GGA-PBEsol predicts that hexagonal Fe3AlSi2 (iron aluminum silicide) in P6/mmm has a volume of the conventional unit cell (6 atoms) of 78.22 Å³ and a volume per atom of 13.04 Å³.
r2SCAN+rVV10 gives BaCu2HfSe4 in C2/m a conventional cell volume (16 atoms) of 371.0 Å³.
r²SCAN gives RhSF in P42/mmc a cell volume (Z = 2) of 86.76 Å³.
LDA gives chalcopyrite LiAlTe2 a unit cell volume (16 atoms) of 459.0 Å³.